We ran DFT-r2SCAN on InLi4O6Tc [C2] and found that its Nv at 300 K is 3.4e+20 per cm³, its separation of the two highest valence bands in the VBM spin channel is 0.17 eV and its E_VBM − E_VBM(opposite spin) is 1.45 eV. When Fr2Np2O7 [C2/m] is calculated with DFT-r2SCAN, the shear modulus G is 19.0 GPa, the Young's modulus is 50.7 GPa, the Poisson's ratio ν is 0.34, the density is 7.75 g cm⁻³, the bulk modulus −V(∂P/∂V) is 42.0 GPa and the universal anisotropy index A^U is 3.3. When a V_{N} center in N6ScY5 [C2/m] (Wyckoff site 8j, x = 0.24, y = 0.34, z = 0.75, optimal growth conditions for forming the defect) is calculated with r2SCAN with HSE06 band edges (remark: further charges may be stable; Its formation energy is below zero at every Fermi level, so either the crystal takes up this defect in bulk, or a competing phase that would limit it isn't listed), the defect formation energy at mid-gap is -2.08 eV. When the Ca 2p3/2 core level of orthorhombic calcium titanium oxide is calculated with DFT-HSE06, the EB referred to the valence-band maximum (VBM) is 342.50 eV. We ran DFT-r2SCAN on AgF6Ge [P-1] and found that its Néel point is 5.0 K, its mean-field transition temperature TMF is 6.7 K, its paramagnetic Curie temperature θp is 0.40 K, its spin-wave bandwidth is 4.5 meV, its spin-wave velocity vsw (maximum) is 1.5 km s⁻¹ and its min. magnon speed is 0.62 km s⁻¹. We ran r2SCAN+rVV10 shifted to the HSE06 gap on Br8CaGa2Hg [R-3] and found that its direct absorption edge (α = 1 μm⁻¹) is 3.03 eV, its calculated offset of the absorption onset above the band gap is 0.15 eV, its direct absorption edge (α = 10 μm⁻¹) is 4.91 eV, its direct contribution to the absorption coefficient at 589 nm is 0.00 per μm and its ideal solar cell efficiency for a 0.5 μm thick absorber with direct absorption only is 2.7 %. We ran DFT-r2SCAN on Mg3Pd4Sn [I4/mmm] and found that its C11 is 185 GPa, its C12 is 49.8 GPa, its C13 is 104 GPa, its C33 is 132 GPa, its C44 is 66.1 GPa and its C66 is 11.0 GPa. We ran isotropic Eliashberg theory in r2SCAN on Al3Ge [Pm-3m] and found that its isotropic Eliashberg Tc (r2SCAN, SOC-corrected where applicable) is 7.9 K. When GaRuSc [P-62m] is calculated with DFT-r2SCAN, the number of 3d electrons per scandium atom in filled states is 1.8, the Sc 3d-band center vs. EF (occupied states) is -1.93 eV, the number of 4d electrons per ruthenium atom in filled states is 7.4, the Ru 4d-band center vs. EF (occupied states) is -1.97 eV, the number of 4s electrons per gallium atom in filled states is 1.2 and the Ga 4s-band center vs. EF (occupied states) is -6.85 eV. We ran PET-MAD-S 1.6 (machine-learned potential) on ordered Rb0.5K0.5Se3At [R3] and found that its enthalpy of formation is -0.42 eV atom⁻¹. We ran DFT-HSE06 on I4LiTi [P2/m] and found that its calculated minimum direct energy gap is 2.52 eV and its calculated SOC-corrected band gap is 2.09 eV. When MgPtZn2 [Pnma] is calculated with DFT-r2SCAN, the real part of the dielectric function at 633 nm is -11 and the ε″(633 nm) is 18.